We ran r2SCAN on Cr2FeB2 [P4/mbm] and found that its net magnetization is 0.0 μB per atom.